Calculated properties

## C23H16S (No. 2)
r2SCAN+rVV10 shifted to the HSE06 gap results
index of refraction at 589 nm along a principal axis tilted 27° from b: 1.66
refractive index at 589 nm approximately along c*: 2.17
index of refraction at 30° to the a-axis for a wavelength of 589 nm: 2.36

## TlGeIBr2 (No. 8)
HSE06 results
calculated minimum direct band gap: 1.08 eV
calculated band gap with SOC: 1.00 eV
calculated Eg^dir (with SOC): 1.02 eV

## CoMnCaP2 (No. 119)
r2SCAN results
average volume per atom: 14.6 Å3/atom

## Na2Al2Si3O10·3H2O (No. 9)
r2SCAN results
convex hull distance ΔE_hull: 28 meV atom⁻¹
crystal binding energy relative to isolated atoms: 5.16 eV per atom
D_calc: 2.29 g/cm^3
experiment: Na2Al2Si3O10(H2O)3 (paranatrolite): density 2.2 g/cm³ (calculated from X-ray cell)